Simulation summary

Task: estimate the HSE result for Sc2PdSi2 in C2/m.
Answer: computed E$_{g}$ 0.0 eV

Q: What does r2SCANh give for Ti$_{2}$HgO$_{5}$ in P-1?
A: The computed E$_{g}$ is 3.9 eV.

Task: estimate the GW (G₀W₀@r2SCAN) result for Na$_{2}$B$_{2}$O$_{4}$(OH)$_{4}$·6H$_{2}$O in P-1.
Answer: computed E$_{g}$ 8.5 eV

Task: estimate the HSE result for fluorite-type SiO$_{2}$ in Fm-3m.
Answer: computed E$_{g}$ 3.6 eV
Measurements on SiO2 (phase not stated) find a band gap of 9.0 eV (300 K).

Task: estimate the HSE result for Ce$_{2}$NCl$_{3}$ in Ibam.
Answer: computed E$_{g}$ 3.8 eV

Task: estimate the r2SCANh result for AgRhS2 in P-3m1.
Answer: computed E$_{g}$ 0.9 eV

Task: estimate the MS2 result for Zn$_{2}$HgCdSe$_{4}$ in Cm.
Answer: computed E$_{g}$ 0.6 eV

Task: estimate the HSE12 result for Pt$_{2}$LaCaSi$_{4}$ in Amm2.
Answer: computed E$_{g}$ 0.0 eV

Q: What does GW (G₀W₀@r2SCAN) give for AlZnPSe in R3m?
A: The computed E$_{g}$ is 3.3 eV.

Task: estimate the HSE result for GaAlBSb3 in Cm (P1 order with 57% unlike pairs).
Answer: computed E$_{g}$ 0.8 eV

Q: What does HSE give for Al2O3 in Pnnm?
A: The computed E$_{g}$ is 5.2 eV.
Experimentally, Al2O3 (α (sapphire), R-3c) has a band gap of 8.8 eV.

Task: estimate the HSE result for TaFeBa$_{2}$O$_{6}$ in Fm-3m (spins 120° spiral).
Answer: computed E$_{g}$ 2.8 eV

Task: estimate the HSE result for ordered Ge$_{0.25}$Si$_{0.75}$O$_{2}$ in Pmmm.
Answer: computed E$_{g}$ 6.2 eV

Q: What does HISS give for B1 CdO (+1.2% biaxial strain in the (001) plane) (remark: doubtful)?
A: The computed E$_{g}$ is 1.8 eV.
In the lab, unstrained CdO (Fm-3m) shows an optical gap of 2.3 eV.

Q: What does r²SCAN give for P$_{3}$Cl$_{14}$Br in I4/m (-3% uniaxial strain along [110], other dimensions held)?
A: The computed E$_{g}$ is 2.1 eV.

Q: What does HSE give for C$_{30}$H$_{37}$NO$_{6}$ in P1?
A: The computed E$_{g}$ is 3.9 eV.